First-principles data

## CuZnBi (Cmcm)
rev-vdW-DF2 results
DOS within ~0.2 eV of EF: 0.299 states/eV per atom

## WPd3 (I4/mmm), (100) surface, 3.8 Å film
WC results
remark: doubtful
DOS within ~0.2 eV of EF: 1.122 states/eV per atom